DFT results

Crystal & Space group & Method & Heat capacity at constant volume (50 K) [J/(mol K)] & Heat capacity at constant volume (100 K) [J/(mol K)] & Heat capacity at constant volume (200 K) [J/(mol K)] & Heat capacity at constant volume (298 K) [J/(mol K)] & Heat capacity at constant volume (600 K) [J/(mol K)] & Heat capacity at constant volume (1000 K) [J/(mol K)] & measured \\
\hline
CoV$_{3}$O$_{8}$ & P1 & r²SCAN+U & 23 & 82 & 172 & 220 & 272 & 289 & - \\
BiGa2S4 & P4/nnc & DFT-r2SCAN & 49.0 & 94.5 & 142.1 & 158.2 & 170.1 & 172.9 & - \\
ordered BeGeAs$_{1.5}$P$_{0.5}$ & C2 & DFT-r2SCAN & 16.8 & 41.6 & 70.4 & 83.2 & 95.2 & 98.0 & - \\
GdCrTeO$_{6}$ & P-31c & r²SCAN+U & 23.4 & 61.2 & 125.1 & 163.8 & 205.2 & 216.9 & - \\
AgZnF$_{6}$ & P-31c & DFT-r2SCAN & 33.6 & 88.0 & 147.2 & 171.2 & 191.2 & 196.8 & - \\
rutile VO$_{2}$ & - & r²SCAN+U & 4.5 & 18.3 & 42.6 & 55.8 & 69.0 & 72.6 & VO2 (P21/c): heat capacity 14.2 cal/(mol K) (298 K) \\
CaMnFeF6 & P42nm & r²SCAN+U & 40.5 & 101.7 & 170.1 & 196.2 & 216.9 & 221.4 & - \\
Cs$_{2}$RbPaSe$_{4}$ & P2/m & r²SCAN+rVV10 & 111.2 & 165.6 & 189.6 & 195.2 & 198.4 & 199.2 & - \\
CoZr2S4 & Cm & DFT-r2SCAN & 30.8 & 83.3 & 137.9 & 156.1 & 169.4 & 172.9 & - \\
γ-FeO(OH) & Cmc2$_{1}$ & r²SCAN+U+rVV10 & 5.2 & 20.0 & 46.0 & 61.2 & 80.4 & 88.8 & FeO(OH) (goethite, Pnma): heat capacity 74.32 J/(mol K) \\
TiOCl & Pmmn & r²SCAN+U+rVV10 & 10.8 & 28.2 & 51.3 & 61.5 & 70.8 & 73.5 & - \\
BaCo2(AsO4)2 & R-3 & r²SCAN+U & 47 & 113 & 198 & 244 & 298 & 313 & - \\
rock-salt KCl & Fm-3m & r²SCAN+rVV10 & 20.6 & 38.2 & 46.4 & 48.4 & 49.4 & 49.8 & heat capacity 51.37 J/(mol K) (300 K) \\
GaVO3 & Cmcm & r²SCAN+U & 7.5 & 29.0 & 68.0 & 90.5 & 114.0 & 120.5 & - \\
Bi$_{8}$Te$_{9}$ & R-3m & r²SCAN+rVV10 & 274 & 376 & 411 & 418 & 423 & 423 & - \\
Gd$_{3}$BiO$_{3}$ & C2/m & DFT-r2SCAN & 53.2 & 95.2 & 137.9 & 154.7 & 169.4 & 172.9 & - \\
half-Heusler HfCoBi & - & DFT-r2SCAN & 24.3 & 50.7 & 67.2 & 71.1 & 73.8 & 74.4 & - \\
β-LiRhO$_{2}$ & - & DFT-r2SCAN & 7.2 & 26.0 & 60.0 & 77.2 & 93.2 & 97.2 & - \\
LiBiF$_{4}$ & I4$_{1}$/a & DFT-r2SCAN & 29.4 & 68.4 & 113.4 & 130.8 & 144.6 & 147.6 & - \\
Al2SeS2 & I41md & r²SCAN+rVV10 & 26.5 & 54.0 & 90.0 & 106.0 & 119.5 & 123.0 & - \\
ScIn3S6 & R3 & DFT-r2SCAN & 62 & 139 & 208 & 229 & 244 & 247 & - \\
Mn$_{2}$Ga$_{2}$S$_{5}$ & P-3m1 & r²SCAN+rVV10 & 52.2 & 118.8 & 182.7 & 203.4 & 218.7 & 222.3 & - \\
SrGaIrO5 & C2/c & DFT-r2SCAN & 25.6 & 65.6 & 121.6 & 152.0 & 184.8 & 193.6 & - \\
Zn$_{2}$Al$_{3}$CrO$_{8}$ & R-3m & r²SCAN+U & 15 & 63 & 169 & 239 & 315 & 336 & - \\
Ti2B3 & Cmcm & DFT-r2SCAN & 1.5 & 15.5 & 52.5 & 78.5 & 109.0 & 118.5 & - \\
BaRuOF$_{4}$ & Pbcm & DFT-r2SCAN & 35.7 & 77.0 & 124.6 & 146.3 & 165.9 & 171.5 & - \\
rocksalt ScSb & - & r²SCAN+rVV10 & 15.6 & 33.4 & 44.6 & 47.4 & 49.2 & 49.6 & - \\
Mg$_{2}$ScWO$_{6}$ & P1 & r²SCAN+U & 16 & 61 & 143 & 187 & 230 & 242 & - \\
C15 LaNi2 & Fd-3m & DFT-r2SCAN & 29.1 & 55.5 & 69.0 & 72.3 & 74.1 & 74.7 & LaNi2 (phase not stated): heat capacity 77.06 J/(mol K) (298.15 K) \\
HgCd$_{2}$S$_{3}$ & Cmc2$_{1}$ & r²SCAN+rVV10 & 57.6 & 93.6 & 128.4 & 139.2 & 147.0 & 148.8 & - \\
NiSnSbO$_{6}$ & C2/c & r²SCAN+U & 24.3 & 65.7 & 132.3 & 169.2 & 207.9 & 217.8 & - \\
Sn$_{3}$IrS$_{8}$ & C2/m & r²SCAN+rVV10 & 60 & 145 & 239 & 269 & 292 & 296 & - \\